Simulation summary

formula	symmetry	case	method	remark	result
triclinic K₂MgPu₃O₁₂	P1̄, #2	-	r2SCAN+U	-	EFG tensor eigenvalue Vzz for K 0.31 ×10²¹ V/m²; quadrupole asymmetry parameter for potassium 0.79; modulus of the potassium nuclear quadrupole coupling e²Qq/h 0.445 MHz; highest pure quadrupole resonance frequency of potassium 0.244 MHz; EFG tensor eigenvalue Vzz for Mg 0.54 ×10²¹ V/m²; quadrupole asymmetry parameter for magnesium 0.89
tetragonal Ba₃PtO₄	I4/mmm, #139	biaxially strained by -1% in the (001) plane	r2SCAN	without LO-TO splitting	highest Γ-point phonon frequency 651 cm⁻¹
Hf4BCS2	P2/m	-	r2SCAN	-	volume per atom 15.4 Å3/atom
orthorhombic Ba₂CeInS₅	Cmc2₁, #36	-	r2SCAN+rVV10	-	electron effective mass 0.38 m0